HfSiO4 (I4_1/amd, no. 141), (100) surface by r2SCAN+rVV10 -> surface semilocal electron affinity 2.31 eV, surface semilocal ionisation energy 8.33 eV
alpha-GaPO4 (P3121), (01-12) surface by r2SCAN+rVV10 -> surface semilocal electron affinity 3.06 eV, surface semilocal ionisation energy 8.46 eV